Computed values

Compound  Space group  Method  Result
CsBiSc₂O₆  R3̄, rhombohedral  r2SCAN  volume of the conventional unit cell (hexagonal axes) 581.7 Å³; number of formula units Z 3; volume per atom 19.39 Å³
B2 ruthenium aluminide  -  PBEsol  conventional cell volume 26.36 Å³; number of formula units Z 1
Y₃RhAl₅  R3̄m, rhombohedral  r2SCAN  unit cell volume (hexagonal axes) 1051 Å³; number of formula units Z 6; volume per atom 19.46 Å³
KNa(IO₃)₂  R3, rhombohedral  r2SCANh  unit-cell volume (hexagonal axes) 507.6 Å³; number of formula units Z 3; volume per atom 16.92 Å³